Calculated properties

When HfNb3B4 (space group Pmm2) is calculated with r²SCAN, the 400–700 nm absorption cross section per volume of a sphere in water in the small-particle limit is 13 μm²/μm³ and the 700–1350 nm absorption cross section per volume of a sphere in water in the small-particle limit is 4.5 μm²/μm³.
When La₂MgPd₃Sb₄ (space group P4̄m2) is calculated with r²SCAN, the 400–700 nm absorption cross section per volume of a sphere in water in the small-particle limit is 14 μm²/μm³ and the 700–1350 nm absorption cross section per volume of a sphere in water in the small-particle limit is 6.3 μm²/μm³.
We ran r²SCAN on HfVCo (space group Imma) and found that its 400–700 nm absorption cross section per volume of a sphere in water in the small-particle limit is 11 μm²/μm³ and its 700–1350 nm absorption cross section per volume of a sphere in water in the small-particle limit is 3.3 μm²/μm³.
When LaRuGa₃ (space group Pm3̄m) is calculated with r²SCAN, the 400–700 nm absorption cross section per volume of a sphere in water in the small-particle limit is 11 μm²/μm³ and the 700–1350 nm absorption cross section per volume of a sphere in water in the small-particle limit is 5.9 μm²/μm³.